| formula | space group | theory | unit cell volume (10 atoms) [Å³] |
|---|---|---|---|
| tetragonal As₂BaCuMg | I4̄m2 | PBEsol | 220.4 |